DFT results

* double perovskite NbInCa2O6, p-type carriers: r²SCAN + SOC S at carrier concentration 1e+18 cm⁻³ and T = 900 K 890 uV/K, S at carrier concentration 1e+19 cm⁻³ and T = 900 K 691 uV/K, S at carrier concentration 1e+20 cm⁻³ and T = 900 K 493 uV/K, S at carrier concentration 1e+21 cm⁻³ and T = 900 K 296 uV/K
* orthorhombic Ca3AsN, free carriers (electrons): r²SCAN + SOC S at carrier concentration 1e+18 cm⁻³ and T = 900 K -605 uV/K, S at carrier concentration 1e+19 cm⁻³ and T = 900 K -409 uV/K, S at carrier concentration 1e+20 cm⁻³ and T = 900 K -221 uV/K, S at carrier concentration 1e+21 cm⁻³ and T = 900 K -77 uV/K
* silver pyrosulfate (Ag2S2O7) (P-1), free carriers (electrons): r²SCAN + SOC S at carrier concentration 1e+18 cm⁻³ and T = 900 K -549 uV/K, S at carrier concentration 1e+19 cm⁻³ and T = 900 K -352 uV/K, S at carrier concentration 1e+20 cm⁻³ and T = 900 K -168 uV/K
* TiCu2Ag2S4 (I-42m), free carriers (electrons): r²SCAN + SOC S at carrier concentration 1e+18 cm⁻³ and T = 900 K -825 uV/K, S at carrier concentration 1e+19 cm⁻³ and T = 900 K -628 uV/K, S at carrier concentration 1e+20 cm⁻³ and T = 900 K -430 uV/K, S at carrier concentration 1e+21 cm⁻³ and T = 900 K -238 uV/K